* Ti4C3N (space group R-3m), neutral Ti vacancy, site 6c at 0 0 0.12, Ti-rich: r2SCAN meta-GGA E_f (unrelaxed) 7.26 eV, change in net magnetisation 0.0 μB
* U2Co3Si (space group P63/mmc), neutral Co vacancy, Co-rich: r2SCAN meta-GGA E_f (unrelaxed) 2.11 eV, change in net magnetisation 0.8 μB
* ZnTa2P6O21 (space group P21/c), V_Ta⁰ defect, in the tantalum-rich limit: r2SCAN meta-GGA E_f (unrelaxed) 20.27 eV
* Rh7Er4Ge6 (space group Im-3m), V_Rh⁰ defect, Wyckoff 12d, x = 0.25, y = 0, z = 0.5, rhodium-rich growth: r2SCAN meta-GGA E_f (unrelaxed) 2.25 eV, change in the non-4f part of the net moment 0.0 μB
* ordered MgSe0.8S0.2 (space group Immm), V_Se⁰ defect, 4j site at (0.5, 0, 0.3), Se-rich conditions: r2SCAN meta-GGA E_f (unrelaxed) 4.55 eV, change in net magnetisation 0.0 μB
* Sn2Ag2Sr (space group I4/mmm), V_Sn⁰ defect, in the tin-rich limit: r2SCAN meta-GGA E_f (unrelaxed) 1.68 eV, change in net magnetisation 0.0 μB
* tetragonal lanthanum oxide fluoride (space group P4/nmm), V_O⁰ defect, in the oxygen-rich limit: r2SCAN meta-GGA E_f (unrelaxed) 7.21 eV, change in net magnetisation 0.0 μB
* Ag5Sr (space group P6/mmm), V_Sr⁰ defect, in the strontium-rich limit: r2SCAN meta-GGA E_f (unrelaxed) 2.67 eV, change in net magnetisation 0.0 μB
* Sc6WO12 (space group R-3), neutral W vacancy, W-rich: r2SCAN meta-GGA E_f (unrelaxed) 19.32 eV
* CaGa2As2 (space group R-3m), neutral As vacancy, As-rich: r2SCAN meta-GGA E_f (unrelaxed) 3.58 eV
* A15 InNb3, V_Nb⁰ defect, in the niobium-rich limit: r2SCAN meta-GGA (remark: Another defect let the crystal relax to a form that is 4 meV per atom lower, so the crystal may be unstable, though in a metal so small a gain may come from the sampling of k-points) E_f (unrelaxed) 2.07 eV, change in net magnetisation 0.0 μB
* NaZnZr2F11 (space group C2/m), neutral Zn vacancy, Zn-rich: r2SCAN meta-GGA E_f (unrelaxed) 11.16 eV
* AlTmB4 (space group Pbam), V_Tm⁰ defect, in the thulium-rich limit: r2SCAN meta-GGA E_f (unrelaxed) 4.27 eV
* Hf5Si3 (space group P63/mcm), V_Hf⁰ defect, Wyckoff 4d, x = 1/3, y = 2/3, z = 0, hafnium-rich growth: r2SCAN meta-GGA E_f (unrelaxed) 2.77 eV
* YBO2Se (space group Cmc21), V_B⁰ defect, in the boron-rich limit: r2SCAN meta-GGA E_f (unrelaxed) 10.97 eV
* Ta2Si (space group I4/mcm), neutral Ta vacancy, Ta-rich: r2SCAN meta-GGA E_f (unrelaxed) 3.66 eV, change in net magnetisation 0.0 μB
* Cu2Bi2O2SeS (space group P4mm), V_Cu⁰ defect, in the copper-rich limit: r2SCAN meta-GGA E_f (unrelaxed) 0.28 eV
* Zr4Al3C6 (space group P63/mmc), neutral Al vacancy, site 4f at 1/3 2/3 0.69, Al-rich: r2SCAN meta-GGA E_f (unrelaxed) 5.56 eV, change in net magnetisation 0.0 μB